Computed values

Task: estimate the r2SCAN+rVV10 result for ThCN (space group C2/m).
Answer: calculated energy band gap 1.5 eV